Computed values

PET-MAD-S 1.6 (machine-learned potential) predicts that hexagonal Pt6Au5Zn [P-6m2] has a unit cell volume (Z = 1) of 193.9 Å³ and a volume per atom of 16.16 Å³.

GGA-PBEsol gives tetragonal Ge5Si3 [P-4m2] a conventional cell volume of 174.5 Å³ and a number of formula units Z of 1.

r²SCAN predicts that Pd4AuZn3 [P4/mmm] has a volume of the conventional unit cell of 116.6 Å³ and a number of formula units Z of 1.

MACE-MPA-0 (machine-learned potential) gives Sc2InAlO6 [Cm] a unit cell volume of 255.0 Å³ and a number of formula units Z of 2.

GGA-PBEsol gives Rb2TeBr3Cl3 [Cm] a conventional cell volume (Z = 2) of 580.7 Å³.

r²SCAN predicts that ReSbO6 [P4/mmm] has a unit cell volume of 109.2 Å³ and a number of formula units Z of 1.

MS0 predicts that tetragonal CsNa2AgO2 [I4/mmm] has a unit cell volume of 229.9 Å³, a number of formula units Z of 2 and a volume per atom of 19.16 Å³.

r²SCAN gives cubic cesium tin bromide a cell volume of 199.5 Å³ and a number of formula units Z of 1.

PBE+U gives rhombohedral Fe3SbO4F3 [R32] a unit cell volume (hexagonal axes) of 713.1 Å³, a number of atoms in the cell of 33 and a volume per atom of 21.61 Å³.

HSE06 gives MgYIr4 [F-43m] a volume of the conventional unit cell (24 atoms) of 407.1 Å³ and a volume per atom of 16.96 Å³.

PET-MAD-S 1.6 (machine-learned potential) predicts that monoclinic Sr2ZnO2I2 [C2/m] has a conventional cell volume of 347.4 Å³ and a number of atoms in the cell of 14.

r²SCAN predicts that LaRhGe3 [I4mm] has a unit cell volume (Z = 2) of 198.4 Å³.

GGA-PBEsol predicts that monoclinic V2Pd5 [C2/c] has a unit cell volume (28 atoms) of 394.2 Å³.

MACE-MPA-0 (machine-learned potential) predicts that orthorhombic MgCdZn2S4 [Amm2] has a unit cell volume (16 atoms) of 357.3 Å³.

BLYP predicts that orthorhombic PdAuAgIn [Pmmm] (remark: doubtful: it relaxed to a cell whose proportions differ from the given one's by over 8%) has a cell volume (4 atoms) of 78.85 Å³.

r²SCAN predicts that monoclinic NaNb3O8 (sodium triniobate) [P21/c] has a unit cell volume (48 atoms) of 586.6 Å³.

r2SCAN+rVV10 gives triclinic Cs12Ag5BiCuV5Te24 [P1] a cell volume (Z = 1) of 1871 Å³.

PET-OMat-S (machine-learned potential) predicts that orthorhombic Hg4S3Te [Pmn21] has a unit cell volume of 468.3 Å³, a number of formula units Z of 2 and a volume per atom of 29.27 Å³.

GGA-PBE gives orthorhombic TiRuO4 [Cmmm] a unit cell volume of 129.7 Å³, a number of formula units Z of 2 and a volume per atom of 10.81 Å³.

r2SCAN+U gives monoclinic Nb9MoO25 [C2] a unit cell volume of 965.3 Å³ and a number of formula units Z of 2.

r²SCAN predicts that monoclinic TlNO2 (thallium nitrite) [C2/c] has a volume of the unit cell of 329.0 Å³, a number of formula units Z of 4 and a volume per atom of 20.56 Å³.

r2SCAN+rVV10 predicts that orthorhombic BaCu2TiS4 [Ama2] has a unit cell volume (32 atoms) of 693.1 Å³.

r²SCAN gives tetragonal La5Si3O [I4/mcm] a conventional cell volume (36 atoms) of 940.0 Å³.

GGA-PBEsol predicts that LiPtAl2 [Fm-3m] has a cell volume (16 atoms) of 220.0 Å³ and a volume per atom of 13.75 Å³.

HSE06+D3 gives tetragonal Eu2ZnGe2OS6 [P-421m] a conventional cell volume of 525.1 Å³ and a number of formula units Z of 2.

r²SCAN gives orthorhombic TlCdZrF7 [Cmcm] a unit cell volume of 644.4 Å³, a number of formula units Z of 4 and a volume per atom of 16.11 Å³.

revTPSS predicts that tetragonal BaScGa [P4/nmm] has a conventional cell volume (Z = 2) of 179.9 Å³.

HSE06 predicts that orthorhombic Cu2ZnGeSe4 (copper zinc germanium selenide) [Pmn21] has a volume of the conventional unit cell of 353.8 Å³, a number of formula units Z of 2 and a volume per atom of 22.11 Å³.

rev-vdW-DF2 predicts that trigonal Nb3S4Se2 [P3m1] has a unit-cell volume of 186.2 Å³ and a number of formula units Z of 1.

MACE-MPA-0 (machine-learned potential) predicts that orthorhombic TaV2C [Cmcm] has a cell volume V (Z = 4) of 191.8 Å³.

SevenNet-0 (machine-learned potential) gives trigonal Ni3Ga2Ge [P-3m1] a conventional cell volume of 74.91 Å³, a number of formula units Z of 1 and a volume per atom of 12.48 Å³.

r²SCAN predicts that hexagonal SrLiAs [P63/mmc] has a unit cell volume (Z = 2) of 142.5 Å³ and a volume per atom of 23.76 Å³.